Computed values

BaCaTe$_2$ in P4/mmm, #123 was studied in r²SCAN+D3(BJ), where its cell volume per atom equals 38.1 Å³ per atom.
Within r2SCAN, Al$_2$Ga$_3$N$_4$P in R3m, #160 (-0.5% biaxial strain in the (10-10) plane) (remark: without LO-TO splitting) is found to have a maximum zone-center phonon frequency (no LO-TO splitting) of 762 cm^-1.
Within r²SCAN shifted to the HSE06 gap, MoO$_6$Pd$_2$ in P4$_2$/mnm, #136 is found to have a long-wavelength refractive index of 4.95, an optical dielectric constant of 24.5, an index of refraction n for 589 nm light of 1.50, a birefringence Δn at long wavelengths of 0.204, an optical anisotropy Δn (589 nm) of 0.332 and an E$_{onset}$ (direct absorption, α = 1/μm) of 1.12 eV.
Within r²SCAN+rVV10, C7H3CdNO4 in P2_1/c is found to have an exfoliation energy of 14.3 meV Å⁻², a per-atom exfoliation energy of 15 meV/atom, a single-layer ionisation potential of 5.37 eV and a depth of the monolayer conduction band minimum below the vacuum level of 1.82 eV.
Within r2SCAN, RuSc$_3$Te$_2$Zr$_3$ in P-62m, #189 is found to have a V$_{zz}$(Te) of -10.7 ×10²¹ V/m² and a η$_Q$(Te) of 0.00.
Cs2KPmCl6 in P21/c was studied in r²SCAN+rVV10 (remark: 4f levels left out), where its energy above hull (E$_{hull}$) equals 10 meV/atom and its calculated density equals 3.16 g/cm^3.
Cr$_2$Ga$_3$N$_3$V$_4$ in C2/c, #15 was studied in r2SCAN, where its d$_{NN}$(V–N) equals 1.98 Å, its d$_{NN}$(Cr–N) equals 2.04 Å and its d$_{NN}$(Cr–Ga) equals 2.64 Å.
Sr2AlO3F in P4/nmm (at 600 K) was studied in r2SCAN, where its median speed of heat-carrying phonons along the lowest-κ direction equals 2.4 km/s and its median phonon lifetime (heat-carrying modes, minimum-κ direction) equals 7.2 ps.
BiP$_2$S$_3$Sc$_6$ in C2/m, #12 was studied in r2SCAN, where its DOS at E$_F$ equals 0.38 per eV per atom.
Within r2SCAN, B$_6$Ba$_7$BiO$_{18}$ in R-3, #148 is found to have a V$_{zz}$(Bi) of 2.31 ×10²¹ V/m², a η$_Q$(Bi) of 0.00, an abs(C$_Q$) for Bi of 23.6 MHz, a highest pure quadrupole resonance frequency of bismuth of 3.93 MHz, a V$_{zz}$(B) of 3.01 ×10²¹ V/m² and a η$_Q$(B) of 0.34.
Within HSE06, K2VO(P2O7) in P4bm is found to have a calculated lowest direct bandgap of 4.33 eV.
Within HSE06 with spin–orbit coupling, half-Heusler ScPdBi in F-43m is found to have an electrical conductivity per relaxation time σ/τ of the undoped material at 300 K of 0.044 ×10¹⁸ per Ω m s, an electrical conductivity per relaxation time σ/τ of the undoped material at 600 K of 1.1 ×10¹⁸ per Ω m s and an electrical conductivity per relaxation time σ/τ of the undoped material at 900 K of 3.9 ×10¹⁸ per Ω m s.
Within LDA, AlCdLaY in F-43m, #216 (on the lattice of MgLaYAl) is found to have a DOS near E$_F$ (about ±0.2 eV) of 0.926 states/eV per atom and a mean carrier speed at the Fermi energy of 2.618 10⁵ m/s.
Within r²SCAN+rVV10 shifted to the HSE06 gap, PaS$_4$Y in C2/m, #12 is found to have a calculated excess of the optical onset over the energy gap of 0.33 eV, an E$_{onset}$ (direct absorption, α = 10/μm) of 3.22 eV, a direct absorption coefficient at 589 nm of 0.00 per μm and a maximum theoretical PV efficiency for a 0.5-micrometer-thick absorber (direct absorption only) of 6.8 %.
Within r2SCAN, Ca6Bi2ON in Fm-3m is found to have an absorptive part of the interband relative permittivity at 0.5 eV of 22, an absorptive part of the interband relative permittivity at 0.75 eV of 7.3, an absorptive part of the interband relative permittivity at 1 eV of 2.7, an absorptive part of the interband relative permittivity at 1.25 eV of 3.5, an absorptive part of the interband relative permittivity at 1.5 eV of 3.2 and an absorptive part of the interband relative permittivity at 2 eV of 0.52.
Within r²SCAN with spin–orbit coupling, CuHfKS$_3$ in Cmcm, #63 (remark: The undoped crystal's own electrons and holes change the coefficient by 10 μV/K or more up to 10¹⁸ per cm³ at 900 K, and the second set's often at heavier doping and lower temperature too. Those values hang on the gap, and on giving electrons and holes the same relaxation time. r2SCAN usually makes a gap too narrow. HSE06 gives these bands a gap of 1.64 eV) is found to have an undoped a-axis Seebeck coefficient at 600 K of -164 μV K⁻¹, an undoped a-axis Seebeck coefficient at 900 K of -156 μV K⁻¹, an intrinsic Seebeck coefficient along the b axis at 600 K of -268 μV K⁻¹, an intrinsic Seebeck coefficient along the b axis at 900 K of -150 μV K⁻¹, an intrinsic Seebeck coefficient along the c axis at 600 K of 740 μV K⁻¹ and an intrinsic Seebeck coefficient along the c axis at 900 K of 569 μV K⁻¹.
Within r2SCAN, P$_3$SZr$_4$ in R-3m, #166 is found to have a number of 4d electrons per zirconium atom in filled states of 3.1, a barycentre of the filled part of the Zr 4d band referenced to the Fermi energy of -3.51 eV, a number of 3p electrons per phosphorus atom in filled states of 3.8, a barycentre of the filled part of the P 3p band referenced to the Fermi energy of -4.22 eV, a number of 3p electrons per sulfur atom in filled states of 4.7 and a barycentre of the filled part of the S 3p band referenced to the Fermi energy of -5.52 eV.
Within r²SCAN+rVV10, Se$_4$SiSr$_2$ in P2$_1$/m, #11 is found to have an effective mass of holes in the b direction of 0.32 m₀, an effective mass of holes at an angle of 18° to [101] of 2.0 m₀ and an effective mass of holes at an angle of 5° to [10−1] of 4.4 m₀.
C$_{16}$H$_{12}$Cl$_2$F$_2$N$_2$ in P2$_1$/c, #14 was studied in r²SCAN+rVV10, where its energy above hull (E$_{hull}$) equals 338 meV/atom, its crystal binding energy relative to isolated atoms equals 4.99 eV per atom and its calculated density equals 1.62 g/cm^3.
BaGa2TiO6 in R-3m was studied in r2SCAN, where its net magnetization equals 0.00 μ_B/atom.
Zr2TiNb6 in Fmmm (at 9 GPa) was studied in r2SCAN, where its DOS near E$_F$ (about ±0.2 eV) equals 1.470 states/eV per atom.
Within r²SCAN+rVV10, C$_{16}$H$_8$Ag$_2$F$_6$N$_2$O$_4$ in C2/c, #15 is found to have a rigidity modulus of 6.0 GPa, a Young's modulus of elasticity of 16.2 GPa, a Poisson's coefficient ν of 0.35, a calculated density of 2.53 g/cm^3, a K of 16.8 GPa and an A$_U$ of 2.0.
Within r²SCAN+U, CoV3O8 in P1 is found to have an average second-order on-site IFC of Co atoms of 198 N/m, an average second-order on-site IFC of V atoms of 475 N/m and an average second-order on-site IFC of O atoms of 234 N/m.
Within r2SCAN, the (001) triclinic Gd$_2$O$_7$Si$_2$ surface (terminated by O over 2 O, from the bulk band edges) is found to have a surface EA of 3.16 eV.
Within r²SCAN+rVV10, amorphous Al-Hf-Si-O-N (cation ratio Al:Hf:Si = 60:28:12, N/(N+O) = 0.44) (remark: a learned potential made the glass; this method failed its lab check; its conductivities tend to be low) is found to have a vibrational thermal conductivity at 100 K in the Allen–Feldman model of 0.360 W m⁻¹ K⁻¹, a vibrational thermal conductivity at 150 K in the Allen–Feldman model of 0.562 W m⁻¹ K⁻¹, a vibrational thermal conductivity at 200 K in the Allen–Feldman model of 0.724 W m⁻¹ K⁻¹, a vibrational thermal conductivity at 250 K in the Allen–Feldman model of 0.845 W m⁻¹ K⁻¹, a vibrational thermal conductivity at 400 K in the Allen–Feldman model of 1.05 W m⁻¹ K⁻¹ and a vibrational thermal conductivity at 500 K in the Allen–Feldman model of 1.12 W m⁻¹ K⁻¹.
amorphous Fe77P16C7 was studied in r2SCAN (remark: a learned potential made the glass), where its mass density (ρ) equals 7.11 g/cm^3.
Within HSE06, chalcopyrite CuAlTe$_2$(110) on tetragonal CuInSe$_2$(110) (remark: this method missed its lab check) is found to have a band offset CBM(film) − CBM(substrate) of 1.71 eV.
Within r²SCAN with HSE06 band edges, Cu on Ta's site in Cu6TaNbSe8 in F-43m is found to have a charge-state transition level (1-/2-) referenced to the VBM of 2.00 eV and a charge-state transition level (1-/2-) under the CBM of 0.30 eV.
Within r²SCAN+U, BiCoO(AsO4) in P-1 (at 300 K) is found to have a frequency at 50% cumulative lattice thermal conductivity for 100 nm grains of 49 cm^-1 and a frequency at 90% cumulative lattice thermal conductivity for 100 nm grains of 188 cm^-1.
the Cu(001)/Li$_3$PO$_4$(110) (lithiophosphate type) interface was studied in r²SCAN+rVV10 with HSE06 band edges, where its electron injection barrier equals 4.26 eV.
As$_2$Cd$_2$Eu in P-3m1, #164 was studied in r²SCAN+rVV10, where its absorptive part of the interband relative permittivity at 3 eV equals 14 and its absorptive part of the interband relative permittivity at 5 eV equals 10.
gamma-brass Ni$_2$Zn$_{11}$ was studied in r2SCAN (remark: metallic, and in good metals electrons carry most of the heat), where its electronic thermal conductivity from the Wiedemann–Franz law at 300 K equals 83 W m⁻¹ K⁻¹, its bulk/shear modulus ratio equals 2.14, its longitudinal speed of sound equals 4.87 km/s, its transverse sound velocity equals 2.61 km/s, its average elastic wave velocity v$_m$ equals 2.92 km/s, its T$_D$ equals 368 K and its glass limit of κ$_{lat}$ equals 1.0 W m⁻¹ K⁻¹.